Pa₂K₂S₅ (space group Cmce, #64) / r²SCAN+rVV10 / hole mass (along c): 3.2 m_e / hole mass (along b): 3.2 m_e
InGdBa₂Se₅ (space group Cmc2₁, #36) / r²SCAN+rVV10 / hole mass (along b): 0.47 m_e / hole mass (along a): 2.5 m_e / hole mass (along c): 2.7 m_e